Simulation summary

Crystal; Symmetry; Theory; Remark; net magnetic moment [μB per formula unit]
Ru3O4; Fd-3m; PBEsol; other calculations of this phase find no net moment; 0.60
Ca2Co2O5; Pbam; LDA; another spin order may be lower; 4.33
NaLi2AgS2; Ibam; PBE; -; 0.00
Sc6FeRh5; Immm; r2SCAN; -; 0.00
Cu2O5Sc2; P2_1/m; r2SCAN+U; -; 0.00
CoNbNi4; F-43m; r2SCAN; -; 2.13
BGe3Ta5; P6_3/mcm; r2SCAN; -; 0.00
AlCr2La2N5; P-1; r2SCAN; the magnetic order is undecided; 1.77
Co3NV; P4/mmm; r2SCAN; another spin order may be lower; 4.35
GeSi3; R-3m; r2SCAN+rVV10; -; 0.00
Co4Ga2IrNi; R-3m; PBEsol; another spin order may be lower; 6.21
B2 AuTi; Pm-3m; PW91; another spin order may be lower; 0.87
B2 MnPd; -; PBE; not the ground state; 4.48
Al2Te5; C2/m; rev-vdW-DF2; -; 0.00
matlockite-type dysprosium oxide chloride; -; PBE; 4f moments left out; 0.00
B2InMg2; R-3m; r2SCAN+rVV10; -; 0.00
AlIr4Mn2Sb; P4/mmm; r2SCAN; -; 0.00
Bi2HfMnS6; C2/m; r2SCAN+rVV10; -; 0.00
LuBiO2Cl2; P21/m; r2SCAN+D4; -; 0.00
RbS2Tl; I4/mcm; r2SCAN; -; 0.00
Cd3(CO3)2; P-1; r2SCAN; -; 0.00
Ca3Fe2O9Pb; P-3m1; PBEsol; another spin order may be lower; 5.84
SiO2 (silicon(IV) oxide); I222; r2SCAN+rVV10; -; 0.00
MgCdO2; Pna21; HSE06; -; 0.00
K2PH2; Imm2; r2SCAN; -; 0.00
CaH6Sr2; P-62m; r2SCAN; -; 0.00
AuNi2Pd; Pmm2; PBE; another spin order may be lower; 1.43
MnP2Se2; P-3m1; vdW-DF-cx; another spin order may be lower; 2.21
quaternary Heusler CrFeCoGe; F-43m; HSE12s; another spin order may be lower; 5.83
LaBiOS2; P4/nmm; r2SCANh; -; 0.00
Ge3SiO8; C2/m; r2SCAN; -; 0.00
CRe2W; P-6m2; r2SCAN; -; 0.00